Task: estimate the r2SCAN+rVV10 result for hexagonal Sr₃Sc₄Zn₁₀ (P6̄m2) (remark: the magnetic order is undecided).
Answer: total magnetic moment 0.73 μB/formula unit

Task: estimate the DFT-r2SCAN result for orthorhombic Ca₃(BO₃)₂ (Pnnm).
Answer: total magnetic moment 0.00 μB per formula unit